Calculations on Cs₂Pb₂I₅Br [Amm2, No. 38] with r2SCAN+rVV10 yield a principal EFG component V_zz at the Pb site of -3.54 ×10²¹ V/m², an asymmetry parameter η of the Pb EFG tensor of 0.03, a principal EFG component V_zz at the Br site of 18.0 ×10²¹ V/m², an asymmetry parameter η of the Br EFG tensor of 0.20, a Br NQCC (absolute value) of 135 MHz and a highest nuclear quadrupole resonance frequency of bromine of 67.8 MHz.

Calculations on SrCaMnWO₆ [F4̄3m, No. 216] with r2SCAN+U yield a principal EFG component V_zz at the Sr site of 0.00 ×10²¹ V/m², a principal EFG component V_zz at the Ca site of 0.00 ×10²¹ V/m², a principal EFG component V_zz at the Mn site of -0.017 ×10²¹ V/m², an asymmetry parameter η of the Mn EFG tensor of 0.00, a Mn NQCC (absolute value) of 0.137 MHz and a highest nuclear quadrupole resonance frequency of manganese of 0.041 MHz.